Calculated properties

Crystal, Space group, Method, Relative coherence contribution to the lattice thermal conductivity at 300 K (HSE06) [%], κL anisotropy (max/min) at 300 K from the HSE06 phonon BTE, Smallest principal value of the HSE06 BTE lattice thermal conductivity tensor at 300 K [W/(m K)], HSE06 average phonon linewidth-to-frequency ratio at 300 K [%], HSE06-BTE ⟨κl⟩ at 300 K [W/(m K)]
kesterite Ag2ZnGeS4, I-4, Boltzmann equation in the hybrid HSE06, 10.21, 1.14, 1.02, 4.0, 1.11